Compound, Space group, Functional, Formation energy [eV/atom]
Mo1 Te1, No. 2, r2SCAN+rVV10, -0.12
Cr1 Ir6 V1, No. 123, DFT (LDA), -0.33
Co1 Mn1 O6 Se1, No. 15, r2SCAN+U, -1.17
Sb4Se3, R-3m, rev-vdW-DF2, -0.19
Bi1 Cs3 Se3, No. 198, r2SCAN+rVV10, -1.15
La3 N1 O1 Se2, No. 12, DFT-r2SCAN, -2.58
Hf1 K2 Mg1 Te4, No. 121, PET-OMAD-S (machine-learned potential), -0.88
In3 Ni3 Pd2, No. 189, DFT-r2SCAN, -0.16
TiTa2Ru5Al2, P4/mmm, MACE-MPA-0 (machine-learned potential), -0.63
F7 Rb3 Th1, No. 8, DFT-r2SCAN, -3.67
Al1 As3 Ga5 P3, No. 156, DFT-r2SCAN, -0.52
Hg5 Ni1 Pd6, No. 123, DFT-r2SCAN, -0.18
C3 Cd2 Li1 Ti6, No. 8, DFT-PBEsol, -0.55
NbW4TiC6, P-6m2, DFT-PBEsol, -0.24
chalcopyrite AgInS2, I-42d, DFT-HSE06, -0.56
Ni1 Ru1 Si2 Zr2, No. 26, DFT-r2SCAN, -0.92